1. tetragonal NiPd6Zn2 (P42/mnm): DFT-r2SCAN principal component of the electric field gradient at the nickel site 3.87 ×10²¹ V/m², EFG asymmetry (Ni) 0.64, Ni quadrupolar coupling constant CQ (absolute value) 15.2 MHz, Ni NQR frequency ν_NQR (highest line) 8.08 MHz, principal component of the electric field gradient at the zinc site -0.93 ×10²¹ V/m², EFG asymmetry (Zn) 0.76
2. hexagonal Ca2RuGa3 (P63/mmc): DFT-r2SCAN principal component of the electric field gradient at the calcium site 2.49 ×10²¹ V/m², EFG asymmetry (Ca) 0.00, Ca quadrupolar coupling constant CQ (absolute value) 2.45 MHz, Ca NQR frequency ν_NQR (highest line) 0.526 MHz, principal component of the electric field gradient at the ruthenium site -4.67 ×10²¹ V/m², EFG asymmetry (Ru) 0.00
3. orthorhombic LaPtAgAl5 (Imm2): DFT-r2SCAN principal component of the electric field gradient at the lanthanum site 12.3 ×10²¹ V/m², EFG asymmetry (La) 0.18, La quadrupolar coupling constant CQ (absolute value) 61.2 MHz, La NQR frequency ν_NQR (highest line) 13.1 MHz, principal component of the electric field gradient at the silver site -1.55 ×10²¹ V/m²
4. monoclinic ScTi2Se4 (C2/m): DFT-r2SCAN principal component of the electric field gradient at the scandium site -2.49 ×10²¹ V/m², EFG asymmetry (Sc) 0.02, Sc quadrupolar coupling constant CQ (absolute value) 13.3 MHz, Sc NQR frequency ν_NQR (highest line) 2.84 MHz, principal component of the electric field gradient at the titanium site -2.02 ×10²¹ V/m², EFG asymmetry (Ti) 0.52
5. La2Pd3GaSi4 (P-4m2): DFT-r2SCAN principal component of the electric field gradient at the lanthanum site 5.54 ×10²¹ V/m², EFG asymmetry (La) 0.83, La quadrupolar coupling constant CQ (absolute value) 27.6 MHz, La NQR frequency ν_NQR (highest line) 5.48 MHz, principal component of the electric field gradient at the gallium site -5.61 ×10²¹ V/m², EFG asymmetry (Ga) 0.00
6. monoclinic La2Fe (C2/m): DFT-r2SCAN principal component of the electric field gradient at the iron site 3.44 ×10²¹ V/m², EFG asymmetry (Fe) 0.06
7. orthorhombic CaZrO3 (Pnma): DFT-r2SCAN principal component of the electric field gradient at the calcium site -2.58 ×10²¹ V/m², EFG asymmetry (Ca) 0.37, Ca quadrupolar coupling constant CQ (absolute value) 2.54 MHz, Ca NQR frequency ν_NQR (highest line) 0.538 MHz, principal component of the electric field gradient at the zirconium site 2.49 ×10²¹ V/m², EFG asymmetry (Zr) 0.49
8. monoclinic Tl2Co(SO4)2·6H2O (P21/c): r2SCAN+U principal component of the electric field gradient at the thallium site -3.64 ×10²¹ V/m², EFG asymmetry (Tl) 0.59, principal component of the electric field gradient at the cobalt site 10.2 ×10²¹ V/m², EFG asymmetry (Co) 0.77, Co quadrupolar coupling constant CQ (absolute value) 104 MHz, Co NQR frequency ν_NQR (highest line) 20.8 MHz
9. orthorhombic LaCeSe3 (Pnma): r2SCAN+rVV10 principal component of the electric field gradient at the lanthanum site -6.94 ×10²¹ V/m², EFG asymmetry (La) 0.31, La quadrupolar coupling constant CQ (absolute value) 34.6 MHz, La NQR frequency ν_NQR (highest line) 7.33 MHz
10. tetragonal YMnRuSi2 (I-4m2): DFT-r2SCAN principal component of the electric field gradient at the yttrium site -4.32 ×10²¹ V/m², EFG asymmetry (Y) 0.00, principal component of the electric field gradient at the manganese site 2.25 ×10²¹ V/m², EFG asymmetry (Mn) 0.00, Mn quadrupolar coupling constant CQ (absolute value) 18.0 MHz, Mn NQR frequency ν_NQR (highest line) 5.39 MHz
11. monoclinic K2TcBr2F4 (C2/m): DFT-r2SCAN principal component of the electric field gradient at the fluorine site 11.2 ×10²¹ V/m², EFG asymmetry (F) 0.14
12. α-GeSe: r2SCAN+rVV10 principal component of the electric field gradient at the germanium site -7.63 ×10²¹ V/m², EFG asymmetry (Ge) 0.22, Ge quadrupolar coupling constant CQ (absolute value) 36.2 MHz, Ge NQR frequency ν_NQR (highest line) 6.00 MHz, principal component of the electric field gradient at the selenium site -11.6 ×10²¹ V/m², EFG asymmetry (Se) 0.08
13. monoclinic In2TiBr2Cl4 (C2/m): r2SCAN+U+rVV10 principal component of the electric field gradient at the indium site 1.52 ×10²¹ V/m², EFG asymmetry (In) 0.17, In quadrupolar coupling constant CQ (absolute value) 28.4 MHz, In NQR frequency ν_NQR (highest line) 4.73 MHz, principal component of the electric field gradient at the titanium site 2.54 ×10²¹ V/m², EFG asymmetry (Ti) 0.08
14. orthorhombic Li2Ga2GeS6 (Fdd2): DFT-r2SCAN principal component of the electric field gradient at the lithium site 0.139 ×10²¹ V/m², EFG asymmetry (Li) 0.75, Li quadrupolar coupling constant CQ (absolute value) 0.134 MHz, Li NQR frequency ν_NQR (highest line) 0.073 MHz, principal component of the electric field gradient at the gallium site 3.35 ×10²¹ V/m², EFG asymmetry (Ga) 0.93
15. orthorhombic CaV2O(PO4)2 (Pnma): r2SCAN+U principal component of the electric field gradient at the calcium site 1.66 ×10²¹ V/m², EFG asymmetry (Ca) 0.18, Ca quadrupolar coupling constant CQ (absolute value) 1.64 MHz, Ca NQR frequency ν_NQR (highest line) 0.351 MHz
16. Ba5Sr5Mg2 (C2/m): DFT-r2SCAN principal component of the electric field gradient at the magnesium site -0.69 ×10²¹ V/m², EFG asymmetry (Mg) 0.41, Mg quadrupolar coupling constant CQ (absolute value) 3.31 MHz, Mg NQR frequency ν_NQR (highest line) 0.964 MHz